First-principles data

orthorhombic Nb3W2Mo3 [No. 71] | r²SCAN | energy above hull 51 meV/atom | cohesive energy 6.58 eV/atom | states at Fermi level 0.48 per eV per atom | unenhanced Sommerfeld coefficient 9.04 mJ/(mol K²) | density 11.79 g/cm³ | formation energy with spin-orbit coupling -0.059 eV/atom
hexagonal NbWIr6 [No. 187] | r²SCAN | energy above hull 0.0 meV/atom | cohesive energy 7.68 eV/atom | states at Fermi level 0.44 per eV per atom | unenhanced Sommerfeld coefficient 8.24 mJ/(mol K²) | density 20.3 g/cm³ | formation energy with spin-orbit coupling -0.522 eV/atom
tetragonal LaAuZnGa2 [No. 119] | r²SCAN | energy above hull 10 meV/atom | cohesive energy 3.57 eV/atom | states at Fermi level 0.34 per eV per atom | unenhanced Sommerfeld coefficient 4.00 mJ/(mol K²) | density 8.91 g/cm³ | formation energy with spin-orbit coupling -0.684 eV/atom
ZrTi3C2Se2 [P3m1] | r²SCAN | energy above hull 22 meV/atom | cohesive energy 6.24 eV/atom | states at Fermi level 0.23 per eV per atom | unenhanced Sommerfeld coefficient 4.32 mJ/(mol K²) | density 6.09 g/cm³
hexagonal CaAlGe [No. 187] | r²SCAN | energy above hull 42 meV/atom | cohesive energy 3.71 eV/atom | states at Fermi level 0.33 per eV per atom | unenhanced Sommerfeld coefficient 2.31 mJ/(mol K²) | density 3.39 g/cm³
orthorhombic HfZr2Co [No. 63] | r²SCAN | energy above hull 61 meV/atom | cohesive energy 5.76 eV/atom | states at Fermi level 0.79 per eV per atom | unenhanced Sommerfeld coefficient 7.44 mJ/(mol K²) | density 8.87 g/cm³ | formation energy with spin-orbit coupling -0.149 eV/atom
VCoRuPt [Pmmm] | r²SCAN | energy above hull 33 meV/atom | cohesive energy 5.65 eV/atom | states at Fermi level 0.62 per eV per atom | unenhanced Sommerfeld coefficient 5.84 mJ/(mol K²) | density 12.65 g/cm³ | formation energy with spin-orbit coupling -0.305 eV/atom
orthorhombic SrPdCuAl5 [No. 44] | r²SCAN | energy above hull 0.0 meV/atom | cohesive energy 3.96 eV/atom | states at Fermi level 0.25 per eV per atom | unenhanced Sommerfeld coefficient 4.80 mJ/(mol K²) | density 4.43 g/cm³
NbWMoCr [F-43m] | r²SCAN | energy above hull 130 meV/atom | cohesive energy 5.83 eV/atom | states at Fermi level 0.58 per eV per atom | unenhanced Sommerfeld coefficient 5.44 mJ/(mol K²) | density 11.6 g/cm³ | formation energy with spin-orbit coupling 0.056 eV/atom
trigonal TiTa6Nb2 [No. 164] | r²SCAN | energy above hull 24 meV/atom | cohesive energy 7.24 eV/atom | states at Fermi level 1.26 per eV per atom | unenhanced Sommerfeld coefficient 26.73 mJ/(mol K²) | density 13.59 g/cm³ | formation energy with spin-orbit coupling 0.015 eV/atom
orthorhombic Pd6Cu5Se [No. 71] | r²SCAN | energy above hull 41 meV/atom | cohesive energy 4.01 eV/atom | states at Fermi level 0.32 per eV per atom | unenhanced Sommerfeld coefficient 9.0 mJ/(mol K²) | density 10.44 g/cm³
LaMgCu [P-62m] | r²SCAN | energy above hull 9 meV/atom | cohesive energy 3.34 eV/atom | states at Fermi level 0.90 per eV per atom | unenhanced Sommerfeld coefficient 6.36 mJ/(mol K²) | density 5.25 g/cm³
hexagonal ZnGa11 [No. 191] | r²SCAN | energy above hull 162 meV/atom | cohesive energy 2.56 eV/atom | states at Fermi level 0.36 per eV per atom | unenhanced Sommerfeld coefficient 10.2 mJ/(mol K²) | density 6.45 g/cm³
orthorhombic Pd8Zn2S [No. 71] | r²SCAN | energy above hull 51 meV/atom | cohesive energy 3.83 eV/atom | states at Fermi level 0.37 per eV per atom | unenhanced Sommerfeld coefficient 9.7 mJ/(mol K²) | density 10.31 g/cm³
orthorhombic Sc11Pt4Al9 [No. 65] | r²SCAN | energy above hull 5 meV/atom | cohesive energy 4.97 eV/atom | states at Fermi level 0.43 per eV per atom | unenhanced Sommerfeld coefficient 24.5 mJ/(mol K²) | density 5.53 g/cm³ | formation energy with spin-orbit coupling -0.823 eV/atom
orthorhombic Y6NiCu2 [No. 71] | r²SCAN | energy above hull 68 meV/atom | cohesive energy 4.26 eV/atom | states at Fermi level 0.87 per eV per atom | unenhanced Sommerfeld coefficient 18.54 mJ/(mol K²) | density 5.38 g/cm³